DFT results

With r2SCAN meta-GGA, we obtain for YScAlN3 (space group P3m1) (-2% biaxial strain in the (0001) plane) a volume per atom of 11.0 Å^3/atom.

With r2SCAN meta-GGA, we obtain for BaGdCuO5B (space group P4bm, tetragonal) a magnetic moment per atom of 0.00 μ_B/atom.

Measurements on CdSe (P63mc) find an electronic permittivity of 6. With r2SCAN meta-GGA, we obtain for wurtzite cadmium selenide an ε∞ of 6.36.

Calculations on CuNa3F4 (space group C2, monoclinic) with r2SCAN+rVV10 yield a crystal density of 3.44 g cm⁻³, a decomposition energy ΔEd (compound minus competing phases) of 81 meV/atom and an energy of cohesion of 3.90 eV/atom.

With r2SCAN meta-GGA, we obtain for LuBa3Sb2O9 (space group Immm, orthorhombic) a magnetic moment per atom of 0.00 μ_B/atom.

Calculations on SnRb2TeO6 (space group P-1, triclinic) with HSE06 hybrid DFT yield a calculated Eg (direct) of 3.95 eV.

With r2SCAN meta-GGA, we obtain for a neutral selenium vacancy in ScCuSe2 (space group P3m1, trigonal) (in the selenium-rich limit) a ΔEf of 2.81 eV.

With r2SCAN meta-GGA, we obtain for dinickel silicide (space group Pnma, orthorhombic) a magnetic moment per atom of 0.00 μ_B/atom.

Calculations on purple plague (AuAl2) (space group Fm-3m, cubic) with DFT (PBEsol) yield an electron-phonon coupling constant λ of 0.329 and a mean free path le of conduction electrons at 300 K of 18.79 nm.

Calculations on Cs2TlSrBr5 (space group Cmc21) with r2SCAN+rVV10 yield a crystal density of 4.38 g cm⁻³, a decomposition energy ΔEd (compound minus competing phases) of 48 meV/atom and an energy of cohesion of 3.37 eV/atom.

Experimentally, unstrained BeTe (zincblende, F-43m) has a density of 5.09 g/cm³ (calculated density). Calculations on B3 beryllium telluride (+1.5% biaxial strain parallel to (001)) with DFT (PBEsol) yield a crystal density of 5.045 g cm⁻³, a mean nearest-neighbour distance of 2.445 Å, a shortest Te–neighbor distance in the first coordination shell of 2.445 Å, a longest center-to-vertex distance in the Te coordination polyhedron of 2.445 Å and an εzz (z normal to the (001) plane) of -1.234 %.

Calculations on antimony triazide (space group R-3, rhombohedral) with r2SCAN+D4 yield a crystal density of 2.87 g cm⁻³ and a decomposition energy ΔEd (compound minus competing phases) of 623 meV/atom.

Calculations on a neutral oxygen self-interstitial in high-temperature tetragonal niobium oxide phosphate (pure-element reservoirs, 28-atom supercell) with revTPSS (remark: doubtful: it includes the strain energy of another functional's geometry) yield a ΔEf of 1.76 eV.

With r2SCAN+rVV10, we obtain for YNI (space group P2_1/c, monoclinic) a crystal density of 5.28 g cm⁻³ and an energy of cohesion of 5.08 eV/atom.

With r2SCAN meta-GGA, we obtain for antiperovskite InY3C a crystal density of 5.49 g cm⁻³, an energy of cohesion of 5.17 eV/atom and a total DOS at the Fermi energy of 0.07 per eV per atom.

With r2SCAN+rVV10, we obtain for stannous oxalate (space group C2/c, monoclinic) a crystal density of 3.68 g cm⁻³, a decomposition energy ΔEd (compound minus competing phases) of 170 meV/atom and an energy of cohesion of 5.59 eV/atom.